DFT results

compound & symmetry & theory & result \\
\hline
MoPt$_5$ intermetallic & P2/m & PET-OMAD-S (machine-learned potential) & unit cell volume (Z = 1) 89.75 Å³ \\
LaI$_2$Br & Cmcm & r2SCAN+rVV10 & unit cell volume 3708 Å³; number of formula units Z 20; volume per atom 46.35 Å³ \\